CdSrBa2Te4 in Cmmm was studied in GGA-PBEsol, where its unit cell volume equals 601.8 Å³ and its number of atoms in the cell equals 16.
Within r²SCAN, Ca$_5$Y$_2$S$_8$ in Immm is found to have a unit cell volume of 726.3 Å³, a number of formula units Z of 2 and a volume per atom of 24.21 Å³.
Within r2SCAN+rVV10, KC$_2$N$_5$H$_4$O$_6$ in P1 is found to have a unit cell volume of 198.0 Å³ and a number of atoms in the cell of 18.
Pb$_8$SSe$_3$Te$_4$ in C2/m was studied in optB88-vdW, where its unit cell volume (32 atoms) equals 1055 Å³ and its volume per atom equals 32.95 Å³.